Computed values

Formula, Space group, Case, Method, Remark, Result
Na3VOS3, R3m, gap: G0W0, the Bethe-Salpeter equation (on r2SCAN's bands), -, "BSE-calculated electron–hole binding energy of the lowest-lying spin-singlet exciton 0.485 eV; offset of the lowest optically bright exciton above S1 0.000 meV; total oscillator strength f_tot of the first bright exciton 0.85 per nm³; oscillator strength f of the lowest-energy bright exciton, maximized over light polarization 1.3 per nm³; E(S1) − E(T1) 184.5 meV"
RuIr, "P-3m1, No. 164", -, DFT-PBE, doubtful: it includes the strain energy of another functional's geometry, enthalpy of formation -0.01 eV atom⁻¹